formula & space group & functional & wavelength (dip in reflectance) [nm] & reflectance (dip in reflectance) [%] \\
\hline
Pt2Mo-type VNi2 & Immm, no. 71 & r2SCAN & 660 & 59 \\
Hf2Au3 & I4/mmm, no. 139 & r2SCAN & 410 & 39 \\
MgTi4Zn5 & P4/mmm & r2SCAN & 560 & 51 \\
CsCl-type TmIr & - & r2SCAN & 440 & 23 \\
YMgPtZn & F-43m, no. 216 & r2SCAN & 470 & 27 \\
InSn4Te5 & R-3m, no. 166 & r²SCAN+rVV10 & 480 & 63 \\
LaZr2Ga2 & I4/mmm, no. 139 & r2SCAN & 660 & 42 \\
Y4Mg2C & Cmmm, no. 65 & r2SCAN & 480 & 44 \\